Simulation summary

Calculations on LiCaAs (P63/mmc) with r2SCAN+rVV10 yield a net magnetization of 0.00 μB per atom.
Calculations on Sc3NiIr2 (P-3m1) with DFT-r2SCAN yield a net magnetization of 0.00 μB per atom.
Calculations on Tl2MgSiTe4 (I-42m) with DFT-r2SCAN yield a net magnetization of 0.00 μB per atom.
Calculations on Ga5RuO4 (P21/c) with DFT-r2SCAN yield a net magnetization of 0.00 μB per atom.